Simulation summary

orthorhombic Ag2MgSe4Si (No. 31); r2SCAN (remark: without LO-TO splitting); highest phonon wavenumber at q = 0 (without LO–TO splitting): 428 cm-1
cubic Gd3Ni6Si2 (No. 229); r2SCAN; ΔHf: -0.58 eV atom⁻¹
tetragonal In2SbTe (No. 123); r2SCAN+rVV10; mean imaginary dielectric constant ε₂ due to interband transitions at wavelengths of 800 to 2500 nm: 11
hexagonal Ga2S3 (No. 178); r2SCAN; Pugh ratio (K/G): 1.56; longitudinal sound velocity vL: 4.53 km/s; S-wave velocity VS: 2.66 km/s; average sound velocity: 2.95 km/s; θ_Debye: 313 K; amorphous limit of the lattice thermal conductivity: 0.70 W/m-K
PbHfO3–PbTiO3 heterointerface, strained to KTaO3 (001); a dielectric-dependent hybrid + spin-orbit coupling (remark: this method failed a lab check: barrier for electrons); CBO (PbTiO3 − PbHfO3): -0.377 eV
trigonal Ge4PbSn7 (No. 156); PET-OMat-S (machine-learned potential); K0: 38 GPa
Br2NbO, Sb replacing Nb in a sheet, 1 in 8; PBEsol; substitutional energy: 3.89 eV
tetragonal CuEuOTe (No. 129); r2SCAN; net spin moment: 0.00 μ_B/atom
orthorhombic O4Tl3V (No. 44), hole transport; HSE06 + spin-orbit coupling; thermoelectric power at room temperature and a carrier density of 1e+18 cm⁻³: 549 μV K⁻¹; thermoelectric power at room temperature and a carrier density of 1e+19 cm⁻³: 352 μV K⁻¹; thermoelectric power at room temperature and a carrier density of 1e+20 cm⁻³: 172 μV K⁻¹; thermoelectric power at room temperature and a carrier density of 1e+21 cm⁻³: 68 μV K⁻¹
orthorhombic Cr3Si2V3 (No. 25); r2SCAN; net spin moment: 0.00 μ_B/atom
triclinic ordered In0.25Ga0.625Al0.125 (No. 2); r2SCAN; avg. Bader vol. (In): 23.4 Å3; avg. Bader vol. (Ga): 20.8 Å3; avg. Bader vol. (Al): 13.4 Å3
MgGeAs2 (I-42d); derived from AMSET without the carriers' screening of phonons (r2SCAN's bands fitted to HSE06's, with spin-orbit coupling), and from the phonons' Boltzmann equation (r2SCAN); peak p-type ZT at 600 K with the lattice thermal conductivity scaled from 300 K: 0.161